[hybrid DFT (HSE06)] rhombohedral CaGa2Sb2 in R-3m: computed E_g (with SOC) = 0.00 eV